First-principles data

crystal & symmetry & system & method & remark & result \\
\hline
Sr$_{3}$Cu$_{2}$AgAs$_{3}$ & R32 & - & HSE06 & - & formation energy per atom -0.89 eV/atom \\
Zr$_{36}$TiAl$_{17}$C$_{18}$ & P$\bar{6}$m2 & - & r²SCAN & - & magnetic moment per atom 0.04 μ_B/atom \\
Ca$_{2}$PtGe$_{2}$ & C2/m & - & r²SCAN & metallic, and in good metals electrons carry most of the heat & bulk-to-shear modulus ratio 1.73; compressional wave velocity 4.46 km/s; shear-wave speed c$_{s}$ 2.55 km/s; average speed of sound 2.83 km/s; θ$_{D}$ 302 K; minimum lattice thermal conductivity κ$_{min}$ 0.68 W/(m·K) \\
Ta$_{6}$Rh$_{5}$Ir & Immm & - & r²SCAN & - & calculated E$_{g}$ 0.00 eV \\
CoTi(PO$_{4}$)$_{2}$ & P$\bar{1}$ & - & HSE06 & - & calculated E$_{g}$ 3.51 eV \\
Hf2GeN & P63/mmc & on the lattice of Ti2GeN & r²SCAN & - & density of electronic states g(E) within roughly 0.2 eV on either side of the Fermi level 0.278 states/eV per atom \\
Sr$_{2}$CuSb & Fm$\bar{3}$m & - & WC & - & K$_{0}$ 39 GPa \\
Rb$_{2}$PoBr$_{6}$ & I4/m & - & r²SCAN+rVV10 & - & average Bader charge of Rb 0.87 e; average Bader charge of Po 1.64 e; average Bader charge of Br -0.56 e \\